[r²SCAN+rVV10] disilicon dinitride oxide (010) (Cmc2₁) on a silica(101) (I4̄2d) substrate: closest atomic contact across the interface = 1.63 Å
[r²SCAN+rVV10] Ti₃Se₄(101̄0) (P6₃/m) on a gallium fluoride (101̄4) (R3̄c) substrate: closest atomic contact across the interface = 2.04 Å, dipole potential step across the interface = -2.40 eV
[r²SCAN+rVV10] Fd-3m C(110) on P2/c ScNbO4(110), fit 3: closest atomic contact across the interface = 1.46 Å
[r²SCAN+rVV10] calcium zirconate (010) (Pnma) on a strontium bismuth tantalate (100) (Cmc2₁) substrate: closest atomic contact across the interface = 2.29 Å
[r²SCAN+rVV10] YGe(010) (Cmcm) on a silicon nitride (101̄0) (P6₃/m) substrate: closest atomic contact across the interface = 2.27 Å, dipole potential step across the interface = -3.14 eV
[r²SCAN+rVV10] Co₂FeAl(110) (Fm3̄m) on an AgIn₅Se₈(001) (P4̄2m) substrate: closest atomic contact across the interface = 2.32 Å, dipole potential step across the interface = -0.465 eV
[r²SCAN+rVV10] molybdenum dioxide (010) (P2₁/c) on a barium metasilicate (001) (P2₁2₁2₁) substrate: closest atomic contact across the interface = 2.02 Å, dipole potential step across the interface = 2.94 eV
[r²SCAN+rVV10] nickel disilicide (110) (Fm3̄m) on a lead selenide (110) (Fm3̄m) substrate: closest atomic contact across the interface = 2.44 Å